DFT results

Task: estimate the r²SCAN result for LaRhPdAs₂ in No. 129.
Answer: nearest neighbours (Rh–As) 2.45 Å, nearest neighbours (Pd–As) 2.60 Å and nearest neighbours (La–As) 3.29 Å

Q: What does r²SCAN give for Ba₃NiO₄ in No. 161 (remark: the magnetic order is undecided)?
A: The largest atomic moment is 1.36 μB, the magnetisation is 0.16 T and the lead of parallel spins over the best other order is 0.0 meV per magnetic atom.

Q: What does r²SCAN give for DyCuCd in No. 189?
A: The mean on site force constant (Dy) is 78 N/m, the mean on site force constant (Cu) is 68 N/m and the mean on site force constant (Cd) is 78 N/m.

Q: What does HSE give for NbPdAl in No. 107?
A: The computed band gap is 0.00 eV.

Task: estimate the HSE result for Y₆Si₂Te₃S in No. 12.
Answer: computed band gap 0.00 eV

Task: estimate the HSE result for AlTi4Se4S4 in F-43m.
Answer: computed least direct gap 1.24 eV

Q: What does r²SCAN give for SrNi3Ir2 in Cmcm?
A: The states at Fermi level with spin-orbit coupling is 0.90 per eV per atom.

Q: What does HSE give for Sr₆Ge₅N₂ in No. 59?
A: The computed band gap is 0.00 eV.

Task: estimate the r²SCAN result for CaAl in Pmmn.
Answer: states at the Fermi level per eV per atom of its element (Ca 3d) 0.44 and states at the Fermi level per eV per atom of its element (Al 3p) 0.29

Q: What does rev-vdW-DF2 give for Pb2SnS3 in Amm2 (-1.5% uniaxial strain along [001], other dimensions held)?
A: The energy relative to the unstrained cell is 1.191 meV/atom and the uniaxial stress, positive in tension is -0.945 GPa.

Task: estimate the r²SCAN result for PdAs2 on β-Ga2O3(001).
Answer: interface energy 1.48 J/m²

Task: estimate the r2SCAN with HSE06 band edges result for the N vacancy (V_N) in Ta₃O₆N in No. 8 (site 2a at 0.94 0 0.79) (remark: further charges may be stable; By its imaginary polar vibration the perfect crystal would distort at 0 K, and these numbers are for the undistorted form).
Answer: transition level above valence band (+3/+2) 2.49 eV, transition level below conduction band (+3/+2) 0.83 eV, transition level above valence band (+2/+1) 2.75 eV and transition level below conduction band (+2/+1) 0.58 eV

Task: estimate the r2SCAN+rVV10 shifted to the HSE06 gap result for K₂CaCuCl₅ in No. 36.
Answer: refractive index at long wavelengths 1.68, electronic permittivity 2.83, refractive index at 589 nm 1.71, birefringence at long wavelengths 0.032, birefringence at 589 nm 0.038 and Abbe number 42

Task: estimate the HSE06 + SOC result for free holes in LiSbF₄ in No. 198 (remark: The holes are so heavy that they may hop rather than move in bands, which the calculation assumes).
Answer: Seebeck coefficient at 900 K (doping 1e+18 per cm³) 845 μV/K, Seebeck coefficient at 900 K (doping 1e+19 per cm³) 646 μV/K, Seebeck coefficient at 900 K (doping 1e+20 per cm³) 448 μV/K and Seebeck coefficient at 900 K (doping 1e+21 per cm³) 246 μV/K

Task: estimate the HSE result for the tantalum 4f7/2 core state in BiTa₇O₁₉ in No. 188.
Answer: binding energy from the valence band top 23.01 eV

Task: estimate the rev-vdW-DF2 result for SnO in No. 31 (remark: doubtful: it relaxed to a cell whose proportions differ from the given one's by over 8%).
Answer: lowest optical phonon at the zone centre (negative if imaginary) 87.24 cm⁻¹

Q: What does vdW-DF-cx give for LaYAl₂O₆ in No. 44 (remark: doubtful)?
A: The hole mass (harmonic mean over directions) is 1.047 m_e.

Q: What does r2SCAN+rVV10 give for the (221) surface of PH₄Br in No. 129?
A: The surface energy is 0.33 J/m².

Task: estimate the r2SCAN+rVV10 result for Rb₃Tm₂ScTe₆ in No. 12.
Answer: electron mass (at 2° from the normal to the ab plane) 0.95 m_e and electron mass (across that direction) 0.50 m_e

Task: estimate the r2SCAN+rVV10 result for CsAuI₂Cl in No. 139.
Answer: electrons per atom (filled shells, Cl 3p) 5.5 and band centre from the valence band top (filled shells, Cl 3p) -2.59 eV

Q: What does HSE give for ZrWS₃Se in No. 6 (+4.5% uniaxial strain along [001], other dimensions held)?
A: The computed band gap is 0.00 eV.

Task: estimate the HSE result for Ga substituting for In (11-fold site) in Sc3Ni2In4 in P-6 (1 in 12).
Answer: density of states within about 0.4 eV of the Fermi level 0.272 states/eV per atom

Q: What does r²SCAN give for La₂CuIn in No. 123?
A: The volume is 27.5 Å³ per atom.

Q: What does r²SCAN give for SnSi₅ in No. 156 (on the lattice of GeSi5)?
A: The computed band gap is 0.00 eV.